Q: What does r2SCAN+rVV10 give for chalcopyrite ZnGeSb2 (T = 600 K)?
A: The percentage ratio of third-order to harmonic forces under classical thermal sampling is 25, the percentage contribution of four-phonon processes to the scattering of heat-carrying phonons is 24 and the percent of lattice heat conduction due to interband phonon tunneling is 2.